DFT results

With PBE+D3(BJ), we obtain for ordered AgBr0.5I0.5 (P4mm) a conventional cell volume of 110.9 Å³ and a number of atoms in the cell of 4. Calculations on C2H8NCl (P21/m) with r2SCAN+rVV10 yield a conventional cell volume of 205.4 Å³ and a number of formula units Z of 2. With r2SCAN, we obtain for InGaNSb (Pmm2) a conventional cell volume (4 atoms) of 84.07 Å³ and a volume per atom of 21.02 Å³. Calculations on ZrNiAgAl (P-3m1) with LDA yield a conventional cell volume of 126.4 Å³, a number of formula units Z of 2 and a volume per atom of 15.80 Å³.